{"formula": "intermetallic NaBaHgBi", "sg": "F-43m", "case": "+0.5% equibiaxial strain in (111)", "xc": "DFT-PBEsol", "remark": "doubtful", "hole mass (harmonic mean over directions) [m_e]": 0.181}
{"formula": "CsZnInBr2Cl4", "sg": "C2", "xc": "DFT-PBEsol", "remark": "doubtful", "hole mass (harmonic mean over directions) [m_e]": 4.583}
{"formula": "Rb4ZrTiP4", "sg": "I222", "xc": "DFT-PBEsol", "hole mass (harmonic mean over directions) [m_e]": 0.352, "shear modulus (Hill average) [GPa]": 8.79, "Young's modulus (Hill average) [GPa]": 23.49, "Poisson's ratio (Hill average)": 0.336, "longitudinal speed of sound in a polycrystal [km/s]": 3.381}
{"formula": "scandium oxysulfide", "sg": "Immm", "xc": "BLYP", "hole mass (harmonic mean over directions) [m_e]": 1.667}
{"formula": "strontium palladium bismuth oxide SrPdBi2O6", "sg": "R3", "xc": "DFT-PBEsol", "remark": "doubtful: two programs disagree under PBEsol", "hole mass (harmonic mean over directions) [m_e]": 3.264}
{"formula": "MgCuAgHfTe4", "sg": "I-4", "xc": "optB88-vdW", "hole mass (harmonic mean over directions) [m_e]": 0.871}
{"formula": "ordered Sc0.4Ga0.6N", "sg": "Imm2", "xc": "vdW-DF-cx", "hole mass (harmonic mean over directions) [m_e]": 0.741}
{"formula": "Ca2C3", "sg": "Pnnm", "xc": "DFT-PBEsol", "hole mass (harmonic mean over directions) [m_e]": 1.382, "shear modulus (Hill average) [GPa]": 12.72, "Young's modulus (Hill average) [GPa]": 35.85, "highest zone-centre vibration of the computed cell [cm⁻¹]": 1681, "Poisson's ratio (Hill average)": 0.409, "longitudinal speed of sound in a polycrystal [km/s]": 5.960}
{"formula": "Cd2GeSe4", "sg": "I-4", "xc": "HLE17", "remark": "doubtful", "hole mass (harmonic mean over directions) [m_e]": 0.485}
{"formula": "indium gallium aluminum phosphide In3Ga4AlP8", "sg": "Pm", "case": "shear strain of +4.5% between the [100] and [010] directions", "xc": "DFT-r2SCAN", "hole mass (harmonic mean over directions) [m_e]": 0.237, "energy relative to the unstrained cell [meV/atom]": 4.445, "shear stress [GPa]": 1.416}
{"formula": "cesium nickel fluoride Cs2NiF5", "sg": "P4/mmm", "xc": "HISS", "hole mass (harmonic mean over directions) [m_e]": 1.725, "shear modulus (Hill average) [GPa]": 14.18, "Young's modulus (Hill average) [GPa]": 35.74, "highest zone-centre vibration of the computed cell [cm⁻¹]": 609.6, "largest spin moment on one atom [μB]": 0.883, "Poisson's ratio (Hill average)": 0.260}
{"formula": "cesium thallium iodide Cs2TlI3", "sg": "Immm", "xc": "mTASK", "remark": "doubtful", "hole mass (harmonic mean over directions) [m_e]": 1.813}
{"formula": "CsNa2P", "sg": "Fm-3m", "xc": "DFT-PBEsol", "hole mass (harmonic mean over directions) [m_e]": 0.276, "elastic constant C11 [GPa]": 46.24, "elastic constant C12 [GPa]": 11.80, "elastic constant C44 [GPa]": -2.16}
{"formula": "Sr3V2O8", "sg": "C2", "case": "+1.6% biaxial strain in the (001) plane, other dimensions held", "xc": "SOGGA11", "remark": "doubtful", "hole mass (harmonic mean over directions) [m_e]": 2.940}
{"formula": "Sn3Ge2SiN8", "sg": "R3m", "case": "+0.5% uniaxial strain along [1-100]", "xc": "DFT-PBEsol", "hole mass (harmonic mean over directions) [m_e]": 0.643, "energy relative to the unstrained cell [meV/atom]": 0.232, "uniaxial stress, positive in tension [GPa]": 1.773}
{"formula": "In3Al2P3As2", "sg": "R3m", "case": "-1.2% equibiaxial strain in (0001)", "xc": "DFT-r2SCAN", "hole mass (harmonic mean over directions) [m_e]": 0.235, "energy relative to the unstrained cell [meV/atom]": 3.461, "mean in-plane stress, positive in tension [GPa]": -1.900}
{"formula": "PNBr2", "sg": "Cmc2_1", "xc": "GLLB-SC", "hole mass (harmonic mean over directions) [m_e]": 2.275}
{"formula": "Li2AlBS4", "sg": "I-4", "xc": "rMGGAC", "remark": "doubtful", "hole mass (harmonic mean over directions) [m_e]": 0.661}
{"formula": "Ba2BiNbO6", "sg": "R3", "xc": "optB88-vdW", "hole mass (harmonic mean over directions) [m_e]": 2.057}
{"formula": "CaAg2C2O6", "sg": "P-3", "xc": "SCAN", "remark": "doubtful", "hole mass (harmonic mean over directions) [m_e]": 2.240}
{"formula": "rubidium lanthanum indium iodide RbLaIn2I6", "sg": "R3", "xc": "DFT-PBEsol", "hole mass (harmonic mean over directions) [m_e]": 0.658, "shear modulus (Hill average) [GPa]": 2.02, "Young's modulus (Hill average) [GPa]": 5.71, "elastic constant C11 [GPa]": 15.00, "elastic constant C12 [GPa]": 12.56, "elastic constant C13 [GPa]": 8.55}
{"formula": "Ba2Ca2Ag4As3P", "sg": "Cm", "xc": "HISS+SOC", "hole mass (harmonic mean over directions) [m_e]": 0.111, "energy of mixing from BaCaAg2As2 and BaCaAg2P2 in the P-3m1 structure [meV/atom]": 2.265}
{"formula": "Zn2C3", "sg": "C2/m", "xc": "DFT-r2SCAN", "hole mass (harmonic mean over directions) [m_e]": 0.511}
{"formula": "BiFeB2O6", "sg": "R-3", "xc": "PBEsol+U", "remark": "not the ground state", "hole mass (harmonic mean over directions) [m_e]": 1.482, "largest spin moment on one atom [μB]": 4.335}